With a calculation of effective masses (r2SCAN on HSE06's structure, without spin-orbit coupling), we obtain for Ti3GeO8 (space group Immm) an energy separation between the highest and second-highest valence bands at the VBM k-point of 0.53 eV.